{"compound": "AuGa2Se4", "space_group": "P-42m, tetragonal", "system": "neutral Ga self-interstitial, simulation box of 28 atoms", "method": "MS-PBEl", "average DOS within approximately ±0.4 eV of the Fermi level [states/eV per atom]": 0.239}
{"compound": "Y4CdPdAg2", "space_group": "P4/mmm, tetragonal", "system": "1/1 superlattice", "method": "LDA+SOC", "average DOS within approximately ±0.4 eV of the Fermi level [states/eV per atom]": 0.764}
{"compound": "CoGa2Al6", "space_group": "P31m, trigonal", "system": "neutral Al antisite on the Ga site, simulation box of 54 atoms", "method": "PBEsol", "average DOS within approximately ±0.4 eV of the Fermi level [states/eV per atom]": 0.288}
{"compound": "Mg3In", "space_group": "P63/mmc", "system": "neutral Mg vacancy, 24-atom cell", "method": "HISS", "average DOS within approximately ±0.4 eV of the Fermi level [states/eV per atom]": 0.340}
{"compound": "HfWCr4", "space_group": "F-43m, cubic", "system": "neutral Cr monovacancy, simulation box of 24 atoms", "method": "r2SCAN", "average DOS within approximately ±0.4 eV of the Fermi level [states/eV per atom]": 0.824}
{"compound": "Au3Ag4Zn2In3", "space_group": "P3m1, trigonal", "method": "HSE06", "average DOS within approximately ±0.4 eV of the Fermi level [states/eV per atom]": 0.288}
{"compound": "Nb8Cu", "space_group": "Fmmm", "method": "SCAN+rVV10", "average DOS within approximately ±0.4 eV of the Fermi level [states/eV per atom]": 1.023}
{"compound": "Ag12AlGa5", "space_group": "P-62m", "method": "HSE12s", "average DOS within approximately ±0.4 eV of the Fermi level [states/eV per atom]": 0.278}
{"compound": "BaCu2P4", "space_group": "Fddd, orthorhombic", "method": "r2SCAN+SOC", "average DOS within approximately ±0.4 eV of the Fermi level [states/eV per atom]": 0.149}
{"compound": "HfNi6Sb", "space_group": "P4/mmm", "method": "PBEsol", "average DOS within approximately ±0.4 eV of the Fermi level [states/eV per atom]": 0.522}
{"compound": "Ti2B3", "space_group": "Cmcm, orthorhombic", "system": "neutral B monovacancy (site 1 of 3), simulation box of 50 atoms", "method": "PBEsol", "average DOS within approximately ±0.4 eV of the Fermi level [states/eV per atom]": 0.379}
{"compound": "Rh9BiP5", "space_group": "P1, triclinic", "system": "dopant pair: middle", "method": "PBEsol", "average DOS within approximately ±0.4 eV of the Fermi level [states/eV per atom]": 0.376, "energy of the pair relative to the two isolated defects [eV]": 0.648}
{"compound": "RuCo3Si8", "space_group": "Cmmm, orthorhombic", "system": "at a pressure of 12 GPa", "method": "LDA (VWN)", "average DOS within approximately ±0.4 eV of the Fermi level [states/eV per atom]": 0.377}
{"compound": "La2WMoC3", "space_group": "Cm, monoclinic", "system": "B replacing C (next to 1 Mo and 1 W), with 6.67% boron", "method": "PBEsol", "average DOS within approximately ±0.4 eV of the Fermi level [states/eV per atom]": 0.494}
{"compound": "TiTaRu2", "space_group": "Cmmm, orthorhombic", "system": "neutral Ru monovacancy (8-fold site), simulation box of 24 atoms", "method": "rev-vdW-DF2", "average DOS within approximately ±0.4 eV of the Fermi level [states/eV per atom]": 0.755}
{"compound": "Y8C2BiAs3", "space_group": "Amm2, orthorhombic", "system": "keeping the Y8C2BiSb3 lattice", "method": "r2SCAN", "average DOS within approximately ±0.4 eV of the Fermi level [states/eV per atom]": 0.715}